DFT results

| formula | symmetry | functional | result |
|---|---|---|---|
| Cs3AuSe | P21/m | r²SCAN+rVV10 | conventional cell volume 409.8 Å³; number of atoms in the cell 10; volume per atom 40.98 Å³ |
| cubic BaSrAgBi | F-43m | r2SCAN meta-GGA | volume of the conventional unit cell (Z = 4) 558.4 Å³ |